## P42/nmc Zn3P2(001) on P213 ZrOS(100), fit 2
r²SCAN+rVV10 results
work of separation: 1.01 J/m²
shortest distance across: 2.10 Å
interface dipole: 0.0655 eV

## C12H16I3KMnO15 (P1)
r²SCAN+U+rVV10 results
Curie Weiss temperature: -0.054 K

## CaNiPdAl5 (Imm2)
DFT-r2SCAN results
volume: 17.4 Å³ per atom

## CaSc2TiO6 (R3), missing Ti atom
DFT-HSE06 results
transition level above valence band (+4/+3): 0.64 eV
transition level below conduction band (+4/+3): 4.56 eV
transition level above valence band (+1/0): 1.30 eV
transition level below conduction band (+1/0): 3.90 eV